Simulation summary

When LaAlTe2 (Pm) (at 300 K) is calculated with r²SCAN+rVV10, the κ_lat (a axis) is 5.0 W m-1 K-1, the lattice thermal conductivity κl in the b direction is 5.4 W m-1 K-1 and the κL,c is 4.7 W m-1 K-1.
We ran r²SCAN+rVV10 on Ba2MgZrS5 (Cmc21) (at 300 K) and found that its lattice heat conductivity is 1.5 W m-1 K-1, its lattice thermal conductivity κl in the absence of isotopic disorder is 1.6 W m-1 K-1, its lattice thermal conductivity κL for 100 nm grains is 1.2 W m-1 K-1, its lattice thermal diffusivity (D_lat) is 1.0 mm²/s, its heat capacity at constant volume (Cv) is 1.51 MJ/(m³ K) and its heat-capacity-weighted mean anharmonic linewidth relative to frequency (%) is 3.6.